According to r2SCAN+rVV10, CsAgCl4 in C2/c has a ΔE_hull of 55 meV/atom, a cohesive energy per atom of 2.69 eV per atom and a density of 3.62 g/cc.